DFT-r2SCAN gives Ga3ScLu2O9 (P6_3cm) a bulk modulus of 190 GPa.
DFT-r2SCAN gives SnHfO4 (Cmmm) (at 300 kelvin) a lattice thermal conductivity (k_L) of 33 W m⁻¹ K⁻¹, a lattice contribution to thermal conductivity in the isotopically pure limit of 34 W m⁻¹ K⁻¹, a κ_L at 100 nm grain size of 18 W m⁻¹ K⁻¹, a lattice heat diffusivity of 13 mm²/s, a C_V per unit volume of 2.54 MJ/(m³ K) and an anharmonic phonon line width in % of frequency (heat-capacity-weighted average) of 1.0.
DFT-r2SCAN predicts that a crystalline MoTiC2/ZrO2 stack, with 2 O/nm² at the interface (remark: a learned potential made the glass; this method failed its lab check) has an effective work function of 3.982 eV.
r²SCAN+rVV10 with HSE06 band edges predicts that Pnma LaFeO3(100) on F-43m ZnSe(110) has a ΔE_v (LaFeO3 relative to ZnSe) of -1.81 eV and a ΔE_c (LaFeO3 relative to ZnSe) of -0.491 eV.
DFT-HSE06 predicts that N on O's site next to interstitial H in HfSiO4 (I41/amd) has a pairing energy (> 0 is attractive) for N_O (q = +1) + H_i (q = +1) → (N_O-H_i) (q = +2) of 0.45 eV and a pairing energy (> 0 is attractive) for N_O (q = -1) + H_i (q = +1) → (N_O-H_i) (q = 0) of 2.10 eV.
r²SCAN+rVV10 predicts that Ni2TaTe2Se (P2_1/m) has a ρλ figure of merit along the worst transport axis of 89.2 ×10⁻¹⁶ Ω m².
DFT-r2SCAN gives CaLaO4 (Cm) a DOS-weighted average phonon frequency ω_av of 286 cm^-1, a Debye temp. (from avg. phonon frequency) of 549 K, a widest gap in the phonon density of states of 552 cm^-1, a zero-point vibrational energy (ZPVE) of 53.2 meV/atom and a specific heat capacity at constant volume c_V (T = 298 K) of 0.517 J g⁻¹ K⁻¹.
DFT-r2SCAN predicts that Ca2Au2Hg3 (Cmmm) has a number of 5d electrons per gold atom in filled states of 9.8, a mean energy of the filled gold 5d states measured from the Fermi level of -4.83 eV, a number of 5d electrons per mercury atom in filled states of 10 and a mean energy of the filled mercury 5d states measured from the Fermi level of -7.46 eV.
vdW-DF3-opt1 gives Cu2ZnSnS4 (I-4) (+1.2% biaxial strain in the (001) plane) an E_strain of 1.377 meV/atom and a mean biaxial stress (tension positive) of 0.959 GPa.
r²SCAN with spin–orbit coupling predicts that AcSCl (P21/c) has a r²SCAN energy gap with spin-orbit interaction of 3.82 eV.
DFT-r2SCAN predicts that hexagonal perovskite Ir2MgBa3O9 has a number of 5p electrons per barium atom in filled states of 5.9, a mean energy of the filled barium 5p states measured from the Fermi level of -11.72 eV, a number of 5d electrons per iridium atom in filled states of 6.4, a mean energy of the filled iridium 5d states measured from the Fermi level of -4.72 eV, a number of 2p electrons per oxygen atom in filled states of 5.1 and a mean energy of the filled oxygen 2p states measured from the Fermi level of -3.58 eV.
DFT (LDA) gives CdCa2O3 (P-3m1) a bulk modulus of 147 GPa.
r²SCAN+rVV10 predicts that C17H17NO2S (P-1) has an atomic volume of 9 Å³/atom.
r²SCAN with spin–orbit coupling gives holes in CdBeS2 (I-42d) a maximum S²σ/τ at room temperature for abs(S) ≥ 100 μV/K of 15 ×10¹⁰ W/(m K² s).
DFT-r2SCAN gives Ba4GeBi (C2/c) a shortest Ba–Ge bond length of 3.39 Å and a shortest Ba–Bi bond length of 3.65 Å.
DFT-PBEsol gives Mg2SnGeP4 (I-4) an elastic constant C13 of 53.64 GPa, an elastic constant C33 of 80.14 GPa, an elastic constant C44 of 40.08 GPa, a Poisson's ratio (Hill) of 0.310, an aggregate compressional wave velocity V_P of 5.607 km/s and a polycrystalline transverse sound velocity of 2.943 km/s.
DFT-r2SCAN predicts that Ru4ZrSc3 (C2/m) has a density ρ of 7.926 g/cc, an avg. NN distance r_NN of 2.756 Å, an a-axis lattice constant of 9.070 Å, a lattice parameter b of 6.421 Å, a unit-cell parameter c of 10.14 Å and an angle β between the conventional lattice vectors a and c of 116.6 degrees.
r²SCAN with spin–orbit coupling gives AgTiO5As (C2/c) (remark: The holes are so heavy that they may hop rather than move in bands, which the calculation assumes) a Seebeck coefficient S (undoped, DOS scattering, 900 K) of -938 uV/K.
DFT-r2SCAN predicts that Pd4NiCo (Amm2) has a density ρ of 10.79 g/cc, an avg. NN distance r_NN of 2.615 Å, an a-axis lattice constant of 4.475 Å, a lattice parameter b of 2.719 Å, a unit-cell parameter c of 13.74 Å and an avg. NN distance at the Co site (12 neighbors) of 2.699 Å.
r²SCAN+U and HSE06 gives GaInNiF6 (P312) (remark: signs depend on the cell's orientation) an e14 of -0.03 C/m² and an e22 of 0.00 C/m².
BEEF-vdW gives SnGaKS4 (I-4) a CBM effective mass of 0.53 m_0.
DFT-r2SCAN predicts that Ga2Pd9Mg (P4/mmm) has a modulus of rigidity (G) of 40.4 GPa, an elastic modulus (E) of 112 GPa, a Poisson's ratio ν of 0.39, a density ρ of 10.5 g/cc, a bulk modulus (K) of 164 GPa and an elastic anisotropy index Aᵁ of 2.4.
DFT-r2SCAN gives Ag5Cu2Pd5 (C2/m) a real dielectric function ε_1(633 nm) of -6.6 and an imaginary permittivity ε″ at 633 nm of 16.
DFT-r2SCAN gives Zn5CuCa2 (Cmcm) an average Bader volume of Ca of 14.4 Å³, an average Bader volume of Cu of 25.0 Å³ and an average Bader volume of Zn of 19.8 Å³.